Formula, Symmetry, Functional, Remark, Result
MnPd9Ga2, P4/mmm, DFT (r2SCAN), -, cell volume V (12 atoms) 176.4 Å³
ZnCdHg4S2Se4, Cm, DFT (r2SCAN), -, cell volume V (Z = 2) 649.1 Å³; volume per atom 27.05 Å³
Hf2MnCo3, R-3m, DFT (r2SCAN), doubtful, cell volume V (hexagonal axes) 252.9 Å³; number of formula units Z 3
Cs6Au2IBr3, C2, hybrid DFT (HSE06), -, cell volume V 1250 Å³; number of atoms in the cell 24
rock-salt AlN, -, DFT (PBE), -, cell volume V 67.33 Å³; number of formula units Z 4
MgGa2Te4, R-3m, HSE06+D3, -, cell volume V (hexagonal axes) 611.1 Å³; number of atoms in the cell 21
BaSrZn4In2Ga2, Amm2, DFT (PBEsol), -, cell volume V 445.9 Å³; number of formula units Z 2; volume per atom 22.30 Å³
InReO5, I-4, DFT (r2SCAN), -, cell volume V (Z = 8) 880.9 Å³
Ti2RuRh9, P4/mmm, DFT (r2SCAN), -, cell volume V 166.3 Å³; number of formula units Z 1
KBa3Sr4Ta2V6O24, R-3m, DFT (r2SCAN), -, cell volume V (hexagonal axes) 1453 Å³; number of formula units Z 3
Cs3TaO4, Imm2, LAK, -, cell volume V 421.3 Å³; number of atoms in the cell 16; volume per atom 26.33 Å³
InP, R-3m, DFT (r2SCAN), -, "cell volume V (hexagonal axes, Z = 6) 311.3 Å³; volume per atom 25.94 Å³"
Ta2S, Pbcm, DFT (r2SCAN), -, cell volume V (Z = 12) 632.9 Å³
Pt2CuAl, Fm-3m, DFT-LDA, -, cell volume V (Z = 4) 213.2 Å³
ZrNCl, R-3m, DFT-LDA, -, "cell volume V (hexagonal axes, Z = 6) 298.3 Å³; volume per atom 16.57 Å³"
SiGe7, R3, Tersoff (force field), -, cell volume V (hexagonal axes) 494.9 Å³; number of atoms in the cell 24
SrScSb, P4/nmm, r2SCAN+rVV10, -, cell volume V (Z = 2) 179.0 Å³
ScAgSnS3, Cmc21, r2SCAN+rVV10, -, cell volume V 527.5 Å³; number of atoms in the cell 24; volume per atom 21.98 Å³
NiZr(BO3)2, R-3, DFT (r2SCAN), -, cell volume V (hexagonal axes) 291.3 Å³; number of formula units Z 3
Ba2HfS4, I4/mmm, AM05, -, cell volume V 379.1 Å³; number of atoms in the cell 14
Tb3VB5C2, Cmcm, DFT (PBE), -, cell volume V (44 atoms) 502.9 Å³; volume per atom 11.43 Å³
Cu3Au-type HfPt3, -, DFT (r2SCAN), -, cell volume V (4 atoms) 64.33 Å³
CaNiGe3, I4mm, DFT (r2SCAN), -, cell volume V 180.5 Å³; number of atoms in the cell 10
Hf4Nb3, Imm2, DFT (PBE), -, cell volume V (14 atoms) 289.6 Å³; volume per atom 20.69 Å³
B11 TiAg, P4/nmm, DFT-LDA, -, cell volume V 64.07 Å³; number of atoms in the cell 4
As8Se9, R-3m, PBE+D3(BJ), -, cell volume V (hexagonal axes) 1129 Å³; number of formula units Z 3; volume per atom 22.14 Å³
HfTeO5, C2/c, DFT (r2SCAN), -, cell volume V (Z = 4) 349.4 Å³; volume per atom 12.48 Å³
Ca2AgN, Cmcm, DFT (PBEsol), -, cell volume V (Z = 4) 314.1 Å³
Sc2(HPO3)3, P63/m, DFT (r2SCAN), -, cell volume V (34 atoms) 468.5 Å³
BeHg3Te4, P-43m, DFT (PBE), -, cell volume V (8 atoms) 262.6 Å³
HfLi2Au2Hg, Cm, PET-MAD-S 1.6 (machine-learned potential), -, cell volume V (12 atoms) 214.4 Å³
GaAl4Sb5, Imm2, DFT (PBEsol), -, cell volume V 581.2 Å³; number of atoms in the cell 20; volume per atom 29.06 Å³